| Compound | Space group | Case | Method | Remark | Result |
|---|---|---|---|---|---|
| Cu5VZn4 | P4/mmm | - | r2SCAN + SOC | - | orbital moments (spins along a, V) -0.017 μB |
| O10Sc2Si3Sr | P21/m | - | DFT-r2SCAN | - | field gradient Vzz (Sr) 7.36 ×10²¹ V/m²; field gradient's asymmetry (Sr) 0.86; quadrupole coupling size (Sr) 54.3 MHz; highest NQR line (Sr) 8.49 MHz; field gradient Vzz (Sc) 3.56 ×10²¹ V/m²; field gradient's asymmetry (Sc) 0.75 |
| CaN8Si6 | Imm2 | - | DFT-r2SCAN | - | refractive indices for light polarised (along a) 2.051; refractive indices for light polarised (along b) 2.047; refractive indices for light polarised (along c) 2.096 |
| RuP3 | P-1 | - | DFT-r2SCAN | - | electron Frohlich coupling 0.242; electron polaron binding 11 meV; electron polaron mass 0.72 m_e; hole Frohlich coupling 0.348; hole polaron binding 15 meV; hole polaron mass 1.3 m_e |
| Ba2Cu3MgSb4 | P-4m2 | - | r2SCAN+rVV10 | - | bulk modulus 61 GPa |
| Cu3MnP12Si8 | P1 | - | DFT-r2SCAN | - | density 3.22 g/cm³; energy above competing phases 33 meV/atom; cohesive energy 4.12 eV/atom; states at Fermi level 0.18 per eV per atom |
| Co3Ru2(001) | Immm | 12.6 Å film | HISS | - | calculated band gap 0.00 eV |
| BaBiCuSe3 | P21/m | - | r2SCAN+rVV10 | without LO-TO splitting | highest zone-center phonon frequency 185 cm⁻¹ |
| Ag2GaInSe4 | I-4 | - | HSE06+D3 | - | formation energy -0.51 eV per atom |
| Ag3GeTe4 | I-42m | - | r2SCAN+rVV10 | - | electrons per atom (filled shells, Ag 4d) 9.8; band centre from the Fermi level (filled shells, Ag 4d) -4.11 eV; electrons per atom (filled shells, Ge 4s) 1.4; band centre from the Fermi level (filled shells, Ge 4s) -9.39 eV; electrons per atom (filled shells, Ge 4p) 2.4; electrons per atom (filled shells, Te 5s) 1.8 |
| Pd9Ta2Zn | P4/mmm | - | DFT-r2SCAN | - | mean interband ε2 from 800 to 2500 nm 28 |
| AgAl2AuO4 | P-6m2 | - | DFT-r2SCAN | - | percent change of axes for 1 percent of volume (a) 0.39; percent change of axes for 1 percent of volume (c) 0.23 |
| Ra3Mn2O8 | R-3m | - | r2SCAN+U | - | field gradient Vzz (Mn) 0.65 ×10²¹ V/m²; field gradient's asymmetry (Mn) 0.00; quadrupole coupling size (Mn) 5.21 MHz; highest NQR line (Mn) 1.56 MHz |
| B | Pnnm | - | DFT-r2SCAN | - | mean Bader basin volume (B) 7.0 Å³ |
| IrRu2W | Ama2 | - | DFT-r2SCAN | - | field gradient Vzz (W) -7.69 ×10²¹ V/m² |
| Al3As2N | I-4m2 | - | evGW0@r2SCAN | - | calculated band gap 1.23 eV |
| Pd4Sc3Sn4 | Immm | - | DFT-r2SCAN | - | interband ε2 (3 eV) 14; interband ε2 (5 eV) 7.3 |
| β-MgMoO4 | C2/m | p-type conduction | HSE06 + SOC | The holes are so heavy that they may hop rather than move in bands, which the calculation assumes | highest power factor over relaxation time (300 K) 7.3 ×10¹⁰ W/(m K² s); highest power factor over relaxation time (600 K) 11 ×10¹⁰ W/(m K² s); highest power factor over relaxation time (900 K) 15 ×10¹⁰ W/(m K² s) |
| antifluorite Be2C | - | point defect C_i, in the growth that favours it most | r2SCAN with HSE06 band edges | - | formation energy with Fermi level at valence band top (charge 0) 6.81 eV; formation energy with Fermi level at valence band top (charge -1) 8.47 eV; formation energy with Fermi level at valence band top (charge -2) 10.47 eV |
| CaO3Se | P21/c | n-type carriers | r2SCAN + SOC | - | highest power factor over relaxation time (300 K) 8.3 ×10¹⁰ W/(m K² s); highest power factor over relaxation time (600 K) 21 ×10¹⁰ W/(m K² s); highest power factor over relaxation time (900 K) 28 ×10¹⁰ W/(m K² s) |
| Ba2HfMgS5 | Cmc21 | - | r2SCAN+rVV10 | - | electron density of states mass 0.82 m_e; effective density of conduction states at 300 K 1.9e+19 per cm³; distance to the next conduction band 0.26 eV; hole mass 1.6 m_e; hole density of states mass 1.6 m_e; effective density of valence states at 300 K 5.1e+19 per cm³ |
| F5TeTl | Pnma | - | r2SCAN+rVV10 | - | electrons per atom (filled shells, Tl 6s) 1.9; band centre from the valence band top (filled shells, Tl 6s) -1.58 eV; electrons per atom (filled shells, Tl 6p) 0.4; band centre from the valence band top (filled shells, Tl 6p) -3.47 eV; electrons per atom (filled shells, Te 5s) 1.6; band centre from the valence band top (filled shells, Te 5s) -7.88 eV |
| AuCo5S8 | F-43m | - | DFT-HSE06 | - | calculated gap of one spin 1.66 eV |
| O2RbYb | R-3m | at 300 K | DFT-r2SCAN | - | lattice thermal conductivity (a) 12 W/(m K); lattice thermal conductivity (b) 12 W/(m K); lattice thermal conductivity (c) 5.2 W/(m K) |
| half-Heusler GeInLi | - | - | DFT-HSE06 | - | calculated least direct gap 0.12 eV; calculated band gap with spin-orbit coupling 0.00 eV |
| NbRhSn | F-43m | p-type conduction | r2SCAN + SOC | The undoped crystal's own electrons and holes change the coefficient by 10 μV/K or more up to 10¹⁹ per cm³ at 900 K, and the second set's often at heavier doping and lower temperature too. Those values hang on the gap, and on giving electrons and holes the same relaxation time. HSE06 gives these bands a gap of 1.28 eV | Seebeck coefficient at 900 K (doping 1e+18 per cm³) 80 μV/K; Seebeck coefficient at 900 K (doping 1e+19 per cm³) 591 μV/K; Seebeck coefficient at 900 K (doping 1e+20 per cm³) 430 μV/K; Seebeck coefficient at 900 K (doping 1e+21 per cm³) 250 μV/K |
| PdS4Se2Ta2 | C2/m | - | r2SCAN+rVV10 | - | interband ε2 (3 eV) 11; interband ε2 (5 eV) 10 |
| BH4K | R-3m | - | r2SCAN shifted to the HSE06 gap | - | onset of direct absorption at 1 per μm 7.70 eV; calculated onset above band gap 0.31 eV; onset of direct absorption at 10 per μm 7.79 eV; direct absorption at 589 nm 0.00 per μm; efficiency of an ideal solar cell 0.5 μm thick by direct absorption 0.0 % |
| HgI6PbTl2 | P1 | - | r2SCAN+rVV10 | - | mean Bader charge (Tl) 0.63 e; mean Bader charge (Pb) 0.98 e; mean Bader charge (Hg) 0.49 e; mean Bader charge (I) -0.46 e |
| P2Se6TlY | P21 | - | DFT-r2SCAN | - | volume 26.9 Å³ per atom |
| PdTaZr2 | P4/mmm | - | DFT-r2SCAN | - | electrons per atom (filled shells, Zr 4d) 3.0; band centre from the Fermi level (filled shells, Zr 4d) -1.95 eV; electrons per atom (filled shells, Ta 5d) 4.0; band centre from the Fermi level (filled shells, Ta 5d) -1.56 eV; electrons per atom (filled shells, Pd 4d) 9.2; band centre from the Fermi level (filled shells, Pd 4d) -3.81 eV |
| Ti2AlC (0001)/BP (110) junction | - | - | r2SCAN+rVV10 | this method failed a lab check: work of separation | work of separation 4.14 J/m² |